Within PBEsol, Rh$_3$Ru$_4$ (I4/mmm, #139) is found to have a conventional cell volume (Z = 2) of 187.7 Å³.

Within PBE+D3, InAg$_2$Mg (Fm$\bar{3}$m, #225) is found to have a conventional cell volume of 310.1 Å³, a number of atoms in the cell of 16 and a volume per atom of 19.38 Å³.

Within r2SCAN, Y2SnGe (Pm) is found to have a conventional cell volume of 100.6 Å³ and a number of formula units Z of 1.

Within SevenNet-l3i5 (machine-learned potential), ZnMg$_5$S$_6$ (R3, #146) is found to have a conventional cell volume (hexagonal axes, Z = 3) of 815.6 Å³.

ThSc$_2$CsAsTe$_3$ (R3m, #160) was studied in r2SCAN, where its conventional cell volume (hexagonal axes) equals 742.8 Å³, its number of formula units Z equals 3 and its volume per atom equals 30.95 Å³.

RbPbBr$_3$ (rubidium lead bromide) (Pnma, #62) was studied in SCAN, where its conventional cell volume equals 706.4 Å³, its number of atoms in the cell equals 20 and its volume per atom equals 35.32 Å³.

Within rVV10, SnZrS$_2$Se$_2$ (C2/m, #12) is found to have a conventional cell volume (12 atoms) of 303.7 Å³.

ordered Zr$_{0.5}$Hf$_{0.5}$Ge$_{0.5}$Si$_{0.5}$O$_4$ (Pmmm, #47) was studied in PBE, where its conventional cell volume equals 133.6 Å³ and its number of atoms in the cell equals 12.

Within r2SCAN, SrMn7O12 (Im-3) is found to have a conventional cell volume (Z = 2) of 405.6 Å³.

Ca2NiIr3Ga4 (P-4m2) was studied in r2SCAN, where its conventional cell volume (Z = 1) equals 177.1 Å³.

Ti$_2$HfSr$_3$O$_9$ (Cmmm, #65) was studied in PBEsol, where its conventional cell volume (Z = 2) equals 374.3 Å³ and its volume per atom equals 12.48 Å³.

Within r2SCAN, Ir$_4$MnW$_3$ (I4/mmm, #139) is found to have a conventional cell volume of 233.3 Å³, a number of atoms in the cell of 16 and a volume per atom of 14.58 Å³.

Within rev-vdW-DF2, IrTh$_2$Br$_2$ (R$\bar{3}$m, #166) is found to have a conventional cell volume (hexagonal axes) of 455.9 Å³ and a number of atoms in the cell of 15.

GaAuHf (F$\bar{4}$3m, #216) was studied in PET-MAD-S 1.6 (machine-learned potential), where its conventional cell volume equals 240.5 Å³ and its number of formula units Z equals 4.

W2Mo (Cmcm) was studied in r2SCAN, where its conventional cell volume equals 190.0 Å³, its number of formula units Z equals 4 and its volume per atom equals 15.83 Å³.

Within HSE06, AgRuO$_3$ (Pmmm, #47) is found to have a conventional cell volume (Z = 1) of 59.89 Å³.

SrLiRb$_2$Cl$_5$ (Cmc2$_1$, #36) was studied in r²SCAN+rVV10, where its conventional cell volume (36 atoms) equals 1046 Å³.

Within PBEsol, Cd$_6$Se$_5$Te (P$\bar{3}$m1, #164) is found to have a conventional cell volume of 277.7 Å³ and a number of atoms in the cell of 12.

Within LDA, Y2H2ClI3 (P3m1) is found to have a conventional cell volume of 183.8 Å³, a number of atoms in the cell of 8 and a volume per atom of 22.98 Å³.

SrBa$_5$S$_2$Se$_4$ (C2/m, #12) was studied in HSE06, where its conventional cell volume (24 atoms) equals 823.9 Å³.

CsTiBr3 (P63/mmc) was studied in SevenNet-l3i5 (machine-learned potential), where its conventional cell volume (Z = 2) equals 329.9 Å³ and its volume per atom equals 32.99 Å³.

Pr$_2$O$_3$ (praseodymium(III) oxide) (P$\bar{3}$m1, #164) was studied in PBEsol, where its conventional cell volume (5 atoms) equals 72.50 Å³ and its volume per atom equals 14.50 Å³.

Within r2SCAN, Mg2HgZn2Se5 (I-4m2) is found to have a conventional cell volume of 508.3 Å³, a number of formula units Z of 2 and a volume per atom of 25.41 Å³.

VO$_2$F (vanadium dioxyfluoride) (Imma, #74) was studied in PBEsol, where its conventional cell volume equals 198.6 Å³ and its number of atoms in the cell equals 16.